## matlockite-type lanthanum oxychloride
DFT-HSE06 results
unit cell volume (Z = 2): 117.5 Å³
volume per atom: 19.59 Å³

## Hf5MoC4N2 [C2/m]
BEEF-vdW results
conventional cell volume (24 atoms): 286.2 Å³

## Cu3Au-type TiZn3
DFT-PBEsol results
unit cell volume (Z = 1): 57.00 Å³

## ZrTi2N3 [Immm, #71]
DFT-PBE results
volume of the unit cell: 126.1 Å³
number of formula units Z: 2

## CoPtSi2 [P21]
MACE-MPA-0 (machine-learned potential) results
cell volume V: 101.2 Å³
number of formula units Z: 2

## Si8CGe7 [C2, #5]
DFT-PBEsol results
unit cell volume: 627.5 Å³
number of atoms in the cell: 32
volume per atom: 19.61 Å³

## CdZn5 [Cmmm, #65]
MACE-MPA-0 (machine-learned potential) results
volume of the unit cell (Z = 2): 196.0 Å³

## Sn3AsO4F3 [R3, #146]
SevenNet-0 (machine-learned potential) results
volume of the unit cell (hexagonal axes, Z = 3): 654.7 Å³

## La2BiSb2 [Immm, #71]
DFT-HSE06 results
unit cell volume: 316.5 Å³
number of formula units Z: 2

## LiLaPH [P4/nmm]
DFT-r2SCAN results
unit cell volume (8 atoms): 135.0 Å³

## CuGa2Te4 [I-4]
DFT-r2SCAN results
unit cell volume (14 atoms): 410.6 Å³

## TiHf2NbO8 [P2, #3]
DFT-PBEsol results
cell volume (Z = 1): 156.1 Å³